crystal; symmetry; case; method; remark; result
β′-MoO₃; -; lutetium substituting for molybdenum (site 1 of 2), 1 out of 8; r²SCAN; -; "unit-cell parameter a 7.842 Å; unit cell dimension b 7.514 Å; c-axis lattice parameter 11.16 Å; average bond length at the dopant site (4 nearest neighbors) 2.150 Å; per-atom volume change ΔV/V0 6.148 %"
YAlN2; C2/m; -; PBEsol; -; V/N 13.8 A^3/atom
Hf2AlSi3; Amm2; -; r²SCAN; -; "density of states at the Fermi energy including spin-orbit interaction 0.22 per eV per atom; spin-orbit-corrected cohesive energy E_coh 5.49 eV per atom"
CdSnGeSbP; #1; element: Cd; r2SCAN, harmonic; -; "r2SCAN frequency of the lowest optical mode at Γ (negative values denote imaginary frequencies) 37 cm-1; highest optical phonon frequency at the Gamma point calculated with r2SCAN without LO/TO splitting 304 cm-1; r²SCAN maximum phonon frequency ω_max 314 cm-1; mean vibrational frequency from the r²SCAN functional 144 cm-1; r2SCAN first phonon gap ω_top/ω_bottom (no gap = 1) 1.08; zero-point energy EZP from r2SCAN phonons 26.8 meV atom⁻¹"
Fe4IrPdSi2; P-4m2; -; PET-OMat-S (machine-learned potential); without LO-TO splitting; ω_max(Γ) 310 cm-1
ordered AgInTe₀.₅Se₁.₅; #5; -; HSE06; -; min. optical phonon freq. at Γ (imag. as negative) 30.74 cm-1
Nb₂Ni₃Si Laves phase; -; (101̄0) surface plane, slab thickness = 8.3 Å; r²SCAN; -; calculated VBM–CBM gap 0.00 eV
tetragonal FeNi (001)/cubic ScPt₃ (100) interface; -; -; r2SCAN+rVV10; -; "work per unit area to separate the interface into two free surfaces 4.50 J/m2; shortest interatomic distance across the interface 2.51 Å; work function difference (FeNi minus ScPt₃) -0.48 eV"
Hf₃C₂O; #12; -; r2SCAN+rVV10; with spin-orbit coupling; energy above the convex hull of competing phases 41 meV atom⁻¹
CsGdS₂; #194; -; r2SCAN+rVV10; without LO-TO splitting; ω_max(Γ) 284 cm-1
MgRu₆As₄; #187; neutral vacancy on the ruthenium sublattice (11-fold site), calculated in a cell of 33 atoms; PBEsol; -; near-Fermi-level density of states (DOS, window half-width ≈ 0.4 eV) 0.694 states/eV per atom
SnSi₂S₆; #15; -; r²SCAN; -; "electron DOS effective mass 1.6 m_0; conduction band effective density of states Nc at 300 K 5e+19 cm^-3; energy separation to the next conduction band 0.36 eV; effective hole mass 1.3 m_0; density-of-states mass md* for holes 1.8 m_0; effective valence band density of states (300 K) 6.1e+19 cm^-3"